[DFT-PBEsol] LiBa4CaSi8B4O28 in Fmm2, orthorhombic: unit-cell volume (184 atoms) = 2440 Å³
[MACE-MPA-0 (machine-learned potential)] PdNi2Ga in P4/mmm, tetragonal: volume of the conventional unit cell (Z = 1) = 50.97 Å³, volume per atom = 12.74 Å³
[r2SCAN+rVV10] NbO2I in Pnma: unit-cell volume = 338.7 Å³, number of atoms in the cell = 16
[revTPSS] Ca2Ta8C9 in R-3m, rhombohedral: unit cell volume (hexagonal axes) = 708.5 Å³, number of formula units Z = 3, volume per atom = 12.43 Å³
[DFT-PBEsol] Sr2SnPbO6 in Pmm2: unit-cell volume (Z = 1) = 144.1 Å³
[DFT-r2SCAN] LaFe2GeP in I4mm, tetragonal: unit cell volume = 173.4 Å³, number of formula units Z = 2
[r2SCAN+rVV10] SnSiO3 in R-3: unit-cell volume (hexagonal axes, 30 atoms) = 399.3 Å³
[DFT-PBEsol] Sc6AlSn in P4/mmm, tetragonal: unit cell volume (8 atoms) = 171.4 Å³, volume per atom = 21.43 Å³